Calculated properties

amorphous Ge0.2As0.13Te0.67 by DFT-r2SCAN (remark: a learned potential made the glass) -> DC dielectric constant 23.424
NaNd2OsO6 (P21/c) by DFT-r2SCAN -> M_tot (excl. 4f) 0.00 μB per formula unit
(001)-oriented Mg2GeO4 surface (Fddd, No. 70), 10.8-Å-thick slab by HISS -> calculated band-gap energy 5.56 eV [measured: Mg2GeO4 (spinel, Fd-3m): optical gap 5.1 eV (film, spectroscopic ellipsometry)]
Ba3BiPd2O9 (C2/c) by DFT-r2SCAN (remark: has imaginary modes) -> maximum imaginary frequency in the phonon spectrum (given as negative) -125 cm⁻¹
UO2(IO3)2 (P21/c), (011) surface, ending in I over O by DFT-r2SCAN -> filled surface-state position with respect to the VB maximum 0.45 eV, lowest empty surface level below the bottom of the conduction band 0.12 eV, mean of the two principal surface stresses (tension positive) -0.2 N/m
BaSrMo2O8 (I-4m2, No. 119) by DFT-r2SCAN -> compression modulus 60 GPa
In5AlAs3P3 (P3m1, No. 156) by DFT-r2SCAN -> lowest ω_opt(Γ) (< 0 if imaginary) 32.42 cm⁻¹
Tl2PaI2Cl4 (C2/m, No. 12) by r2SCAN+rVV10 -> size of the spin moment per protactinium atom with spin-orbit interaction included 0.85 Bohr magnetons, net spin moment μS from a spin-orbit calculation 0.93 μB per formula unit
Na3AlAs2 (Ibam, No. 72) by HISS -> calculated widest band gap in the vicinity of the Fermi level 1.929 eV, calculated HOMO-LUMO gap 1.929 eV
LaTiAsO2 (Cmcm) by r2SCAN+SOC (remark: The undoped crystal's own electrons and holes change the coefficient by 10 μV/K or more up to 10¹⁹ per cm³ at 300 K, up to 10²⁰ at 600 K and up to 10²⁰ at 900 K, and the second set's often at heavier doping and lower temperature too. Those values, of which some even have their sign reversed, hang on the overlap, and on giving electrons and holes the same relaxation time. r2SCAN can close a real gap. HSE06 gives these bands a gap of 0.04 eV) -> Seebeck coefficient at zero doping and T = 300 K -31 μV K⁻¹, Seebeck coefficient at zero doping and T = 600 K -24 μV K⁻¹, Seebeck coefficient at zero doping and T = 900 K -17 μV K⁻¹
P-3m1 Ta2C(01-11) on C2/c LaNbO4(010) by r2SCAN+rVV10 -> shortest interfacial contact distance 2.02 Å, interfacial dipole 1.14 eV
Mo3PtGaN (P213) by DFT-r2SCAN -> Im ε_inter at ħω = 3 eV 19, Im ε_inter at ħω = 5 eV 13
InPF6 (R-3) by DFT-r2SCAN -> calculated band-gap energy 5.15 eV
Na2Se3 (Pnma) by DFT-r2SCAN -> energy above the ground-state hull 0.0 meV per atom, cohesive energy Ec 2.76 eV atom⁻¹, D_calc 3.79 g/cm^3
Sr7CaPt2O12 (R32, No. 155) by DFT-r2SCAN -> elastic modulus c11 172 GPa, elastic modulus c12 72.5 GPa, elastic modulus c13 66.8 GPa, elastic modulus c33 229 GPa, elastic modulus c44 64.0 GPa, elastic modulus c14 7.1 GPa
stannite-type Cu2ZnSnSe4 by DFT-r2SCAN -> magnitude of CQ(Zn) 0.170 MHz, position of the highest-frequency peak in the zinc NQR spectrum 0.051 MHz, electric field gradient Vzz at Sn 1.22 ×10²¹ V/m², electric field gradient asymmetry η at the tin nucleus 0.00, electric field gradient Vzz at Se 24.8 ×10²¹ V/m², electric field gradient asymmetry η at the selenium nucleus 0.41